According to DFT (PBEsol), CdZnO2 (space group I4_1/amd) has a conventional cell volume (16 atoms) of 182.9 Å³. At the DFT (r2SCAN) level, CdHg3Mg4S2Se6 (space group Cm) shows a conventional cell volume of 861.6 Å³, a number of formula units Z of 2 and a volume per atom of 26.93 Å³. At the SevenNet-l3i5 (machine-learned potential) level, barium hexafluorostannate (space group R-3) shows a conventional cell volume (hexagonal axes, 24 atoms) of 520.6 Å³ and a volume per atom of 21.69 Å³. At the DFT (PBE) level, matlockite-type praseodymium oxide chloride shows a conventional cell volume of 113.1 Å³ and a number of formula units Z of 2. According to DFT (r2SCAN), BaZnSi3 (space group I4mm) has a conventional cell volume of 205.8 Å³ and a number of atoms in the cell of 10. At the DFT (PBEsol) level, Li2HPSe4 (space group P1) shows a conventional cell volume (8 atoms) of 166.2 Å³. At the hybrid DFT (HSE06) level, Bi2Pa2NpHfO12 (space group Cm) shows a conventional cell volume (Z = 2) of 474.5 Å³ and a volume per atom of 13.18 Å³. According to hybrid DFT (HSE06), Al4InNAs4 (space group Imm2) has a conventional cell volume of 417.7 Å³ and a number of atoms in the cell of 20. According to DFT (r2SCAN), ScNbO3F2 (space group Pc) has a conventional cell volume (14 atoms) of 183.5 Å³ and a volume per atom of 13.11 Å³. At the DFT (r2SCAN) level, MoCoPt2 (space group C2/m) shows a conventional cell volume of 2254 Å³, a number of atoms in the cell of 160 and a volume per atom of 14.09 Å³. According to DFT (PBE), copper (space group Fm-3m) has a conventional cell volume of 47.72 Å³, a number of atoms in the cell of 4 and a volume per atom of 11.93 Å³. At the DFT (PBEsol) level, Y2ZnGa3 (space group P3m1) shows a conventional cell volume (Z = 1) of 116.6 Å³.